Computed values

LiNb₂O₅ (Cmcm), slab: large | r²SCAN (remark: −1.51 eV on another face) | DFT-r2SCAN N₂ adsorption energy -1.86 eV